Calculated properties

formula & space group & case & functional & Fe Mössbauer isomer shift with respect to α-iron [mm/s] & Mössbauer quadrupole splitting of iron [mm/s] & iron electric field gradient (V$_{zz}$) [×10²¹ V/m²] & η$_Q$(Fe) \\
\hline
FeZr$_6$Cl$_{14}$ & Cmce, orthorhombic & 57Fe Mössbauer effect & r2SCAN+rVV10 & -1.07 & -0.07 & -0.40 & 0.87 \\